First-principles data

Task: estimate the HSE06+BSE result for BaAg<sub>2</sub>TiF<sub>8</sub> [P2/m, monoclinic] (under an applied pressure of 8 GPa).
Answer: binding energy of the lowest direct exciton 1.297 eV and energy of the lowest bright exciton 2.334 eV

Q: What does HSE06+BSE give for CsPbAlCl<sub>6</sub> [P312, trigonal]?
A: The binding energy of the lowest direct exciton is 1.171 eV, the energy of the lowest bright exciton is 3.995 eV and the refractive index at 589 nm with excitons is 1.885.

Q: What does HSE06+BSE give for silver metaborate [I-42d, tetragonal]?
A: The binding energy of the lowest direct exciton is 0.469 eV and the refractive index at 589 nm with excitons is 2.102.

Q: What does HSE06+BSE give for BSe [P-3m1]?
A: The binding energy of the lowest direct exciton is 0.303 eV, the energy of the lowest bright exciton is 3.589 eV and the refractive index at 589 nm with excitons is 2.919.

Q: What does HSE06+BSE give for C<sub>7</sub>H<sub>5</sub>F<sub>2</sub>NO [P2<sub>1</sub>, monoclinic] (under an applied pressure of 6 GPa)?
A: The binding energy of the lowest direct exciton is 1.495 eV and the refractive index at 589 nm with excitons is 1.998.

Task: estimate the G0W0+BSE result for CsKH2S2 [Pm].
Answer: binding energy of the lowest direct exciton 0.792 eV, energy of the lowest bright exciton 4.985 eV and refractive index at 589 nm with excitons 1.741

Q: What does G0W0+BSE give for Li<sub>6</sub>TaBiO<sub>8</sub> [Fmm2, orthorhombic]?
A: The binding energy of the lowest direct exciton is 1.322 eV, the energy of the lowest bright exciton is 3.418 eV and the refractive index at 589 nm with excitons is 1.985.

Task: estimate the HSE06+BSE result for tetragonal silicon disulfide [I-42d, tetragonal] (+2.25% axial strain in the [110] direction).
Answer: binding energy of the lowest direct exciton 0.313 eV, energy of the lowest bright exciton 4.120 eV and refractive index at 589 nm with excitons 2.485

Q: What does HSE06+BSE give for tantalum pentoxide [C2/m, monoclinic]?
A: The binding energy of the lowest direct exciton is 0.922 eV, the energy of the lowest bright exciton is 3.956 eV, the onset of strong absorption (10 per μm) is 3.819 eV, the reflectance at 589 nm is 11.48 % and the refractive index at 589 nm is 2.025.
Experimentally, Ta2O5 (phase not stated) has a refractive index of 2.24 (single crystal, at 514.5 nm).

Q: What does HSE06+BSE give for TiP<sub>2</sub>O<sub>6</sub>F<sub>2</sub> [P-3m1, trigonal] (+0.75% equibiaxial strain in (0001))?
A: The binding energy of the lowest direct exciton is 1.393 eV, the energy of the lowest bright exciton is 3.220 eV and the refractive index at 589 nm with excitons is 1.857.

Q: What does HSE06+BSE give for Kr [Fm-3m] (at 1 GPa)?
A: The binding energy of the lowest direct exciton is 1.443 eV, the energy of the lowest bright exciton is 7.312 eV and the refractive index at 589 nm with excitons is 1.577.
Measurements on Kr (solid, Fm-3m) find an exciton binding energy of 1.53 eV (depends on the exciton model applied). Measurements on Kr (solid, Fm-3m) at ambient pressure find a refractive index of 1.367 (at 589 nm, 67 K).

Q: What does HSE06+BSE give for MgSc<sub>2</sub>O<sub>4</sub> [Cmcm, orthorhombic]?
A: The binding energy of the lowest direct exciton is 0.597 eV and the refractive index at 589 nm with excitons is 2.037.

Task: estimate the G0W0+BSE result for ordered Ca<sub>2</sub>NCl<sub>0.5</sub>I<sub>0.5</sub> [P-6m2, hexagonal] (-2% axial strain in the [11-20] direction).
Answer: binding energy of the lowest direct exciton 0.645 eV, energy of the lowest bright exciton 3.287 eV and refractive index at 589 nm with excitons 2.305

Q: What does HSE06+BSE give for cesium chloride [P6<sub>3</sub>/mmc, hexagonal]?
A: The binding energy of the lowest direct exciton is 1.010 eV, the energy of the lowest bright exciton is 5.093 eV and the refractive index at 589 nm with excitons is 1.702.
Experiment gives CsCl (Pm-3m) a refractive index of 1.64 (at 589.3 nm).

Task: estimate the HSE06+BSE result for Mg<sub>2</sub>ZrPbO<sub>6</sub> [R3, rhombohedral] (under biaxial strain of +3% in the (0001) plane, other dimensions fixed).
Answer: binding energy of the lowest direct exciton 0.601 eV, energy of the lowest bright exciton 3.117 eV and refractive index at 589 nm with excitons 2.280